DFT results

Bi6MnTe10 in R-3m by r2SCAN+rVV10 and PBEsol+U -> optical dielectric constant 26.4, ionic dielectric constant 41.5, real part of the refractive index 5.14, double refraction 0.809, electronic zero-frequency reflectivity R(0) 0.454, high-frequency polarizability α_∞ 122 Å³ per formula unit
BaSrSiO4 in P212121 by DFT-r2SCAN -> optical dielectric constant 3.24, ionic dielectric constant 9.89, real part of the refractive index 1.80, double refraction 0.030, electronic zero-frequency reflectivity R(0) 0.082, high-frequency polarizability α_∞ 10.6 Å³ per formula unit
CaGe2O5 in P-1 by DFT-r2SCAN -> optical dielectric constant 3.54, ionic dielectric constant 7.72, real part of the refractive index 1.88, double refraction 0.060, electronic zero-frequency reflectivity R(0) 0.094, high-frequency polarizability α_∞ 9.96 Å³ per formula unit
ZnScAlS4 in Imma by DFT-HSE06 -> optical dielectric constant 5.98, real part of the refractive index 2.45, double refraction 0.036, electronic zero-frequency reflectivity R(0) 0.176, high-frequency polarizability α_∞ 20.2 Å³ per formula unit